DFT results

compound  symmetry  system  theory  remark  result
PtS  P4₂/m, no. 84  -  DFT-r2SCAN  -  ε_inf 15.8; ionic permittivity 0.87; refractive index (RI) 3.97; birefringence δ 0.073; sub-bandgap reflectance 0.357; clamped-ion polarisability 6.83 Å³ per formula unit
ZnIn₂GeN₄  I-42m, no. 121  -  r2SCAN + SOC  The undoped crystal's own electrons and holes change the coefficient by 10 μV/K or more up to 10¹⁹ per cm³ at 900 K, and the second set's often at heavier doping and lower temperature too. Those values hang on the gap, and on giving electrons and holes the same relaxation time. r2SCAN usually makes a gap too narrow. HSE06 gives these bands a gap of 1.54 eV  undoped Seebeck coefficient at 600 K in the density-of-states scattering model -581 μV/K; undoped Seebeck coefficient at 900 K in the density-of-states scattering model -356 μV/K
Zn2OS  I-42d  N on O's site  r2SCAN with HSE06 band edges  -  0–0 transition energy for electron capture starting from charge state 0 1.54 eV; Franck–Condon relaxation energy on electron trapping by the 0 charge state 0.30 eV; mean energy of the phonons coupled to electron capture by a center of charge 0 40 meV; lower limit of the Huang-Rhys parameter for electron capture at q = 0 7.4; classical CC-diagram barrier to nonradiative electron trapping by a defect of charge 0 1.29 eV; PL peak position for radiative electron capture by the 0 charge state 1.24 eV
La3Cu4Ga7  C2/m  -  DFT-r2SCAN  -  interband imaginary permittivity ε″ at 3 eV 13; interband imaginary permittivity ε″ at 5 eV 8.7
HfZrZn2  Fm-3m  -  DFT-r2SCAN  -  electronic density of states at the Fermi level N(E_F) 0.18 per eV per atom
Rb₂MnF₆  Fm-3m, no. 225  -  r2SCAN+U  -  square root of the per-axis mean-square displacement (MSD) of Rb at 298 K 0.150 angstrom; square root of the per-axis mean-square displacement (MSD) of Mn at 298 K 0.129 angstrom; square root of the per-axis mean-square displacement (MSD) of F at 298 K 0.164 angstrom
ordered Mg₀.₅Cd₀.₅Se  Amm2, no. 38  (100) biaxial strain, ε = -0.5%  SOGGA  -  calculated direct gap E_g,dir 1.409 eV
Cs₂KWF₆  Fm-3m, no. 225  -  DFT-r2SCAN  -  formation enthalpy -2.6 eV/atom
melt-quenched amorphous O-Ta (28.6 at.% Ta, balance O)  -  S_O  DFT-HSE06  this method missed its lab check; a learned potential made the glass; only 3 of 6 sites gave a value  σ of the vertical level E − E_V over sites, q = +1 → +2 0.22 eV
K₂SrP₄O₁₂  I-4, no. 82  -  DFT-r2SCAN  -  Frohlich constant for electrons 3.58; E_b (electron polaron) 169 meV; polaronic electron mass 1.2 m_e; Fröhlich electron-phonon coupling parameter for holes 18.0; ⟨ħω_LO⟩ 45 meV
Zn3STe2  Imm2  -  DFT-PBEsol  -  conduction-band effective mass 0.11 m_e
LaZrSbO₆  P312, no. 149  evaluated at temperature T = 300 K  DFT-r2SCAN  -  κ_ph 5.3 W/m-K; lattice thermal conductivity κ_l in the absence of isotopic disorder 5.3 W/m-K; lattice thermal conductivity at a crystallite size of 100 nm 3.9 W/m-K; phonon thermal diffusivity D_ph 2.4 mm²/s; constant-volume heat capacity 2.20 MJ/(m³ K); mode-heat-capacity-weighted average anharmonic linewidth as a percentage of frequency 1.6
Bi2CuSbO6  P21/c  Sn on Bi's site, in the growth that favours it most  r2SCAN with HSE06 band edges  -  defect formation energy of the 0 charge state for E_F at the valence band edge 2.10 eV; defect formation energy of the -1 charge state for E_F at the valence band edge 3.28 eV
Ba₂CaO₃  P-3m1, no. 164  -  DFT-r2SCAN  -  conduction-band effective mass 0.54 m_e
Sr₃P₁₄  P2₁/c, no. 14  -  DFT-r2SCAN  -  avg. on-site spring constant k of Sr 47 N/m; avg. on-site spring constant k of P 176 N/m
zircon-type TaBO₄  -  -  r2SCAN shifted to the HSE06 gap  -  ordinary index n_o at 589 nm (E ⊥ c) 2.11; index of refraction for c-polarized light (589 nm) 2.17
ordered ZnS₀.₈Te₀.₂  I-4, no. 82  -  DFT-PBEsol  -  lowest Γ-point phonon frequency excluding acoustic modes (imaginary reported as negative) 80.12 1/cm; mean clamped-ion dielectric constant 6.778; average lattice thermal conductivity at 300 K 16.94 W/m-K; lattice thermal conductivity perpendicular to the c axis at 300 K 17.17 W/m-K; lattice thermal conductivity in the c direction at 300 K 16.47 W/m-K; lattice thermal conductivity (κ_xx + κ_yy + κ_zz)/3 at 300 K with one isotope per element 18.31 W/m-K
GaTaO₄  C2/m, no. 12  -  DFT-r2SCAN  without LO-TO splitting  top zone-centre optical mode 938 1/cm
BaGa₂SiS₆  P1, no. 1  -  DFT-r2SCAN  -  ε_inf 5.09; ionic permittivity 7.10; refractive index (RI) 2.26; birefringence δ 0.060; sub-bandgap reflectance 0.149; clamped-ion polarisability 32.0 Å³ per formula unit
SrLaAgTe₂S  Cmcm, no. 63  -  DFT-HSE06  -  calculated band gap 1.5 eV
Fe₂CoNi  P-6m2, no. 187  -  MACE-MPA-0 (machine-learned potential)  -  arithmetic mean of the Voigt and Reuss shear moduli 31.05 GPa; aggregate Young's modulus Y (VRH) 86.88 GPa; c11 188.4 GPa; c12 152.7 GPa; c13 85.02 GPa; c33 270.9 GPa
LaPd₂Ga₃  P6/mmm, no. 191  (10-11) facet, Pd-terminated, with Ga beneath  DFT-r2SCAN  -  WF 4.3 eV
Y₃Ni₄In₂  C2/m, no. 12  -  DFT-r2SCAN  -  44 component of the elastic stiffness tensor in Voigt notation 52.1 GPa; 55 component of the elastic stiffness tensor in Voigt notation 33.9 GPa; 66 component of the elastic stiffness tensor in Voigt notation 36.0 GPa; 15 component of the elastic stiffness tensor in Voigt notation -1.3 GPa; 25 component of the elastic stiffness tensor in Voigt notation 5.7 GPa; 35 component of the elastic stiffness tensor in Voigt notation 8.9 GPa
SrMg₂Pt₃  P6/mmm, no. 191  -  DFT-r2SCAN  -  lightness in the CIE L*a*b* color space 80; redness (a*) 10; CIE b* 6; C* 12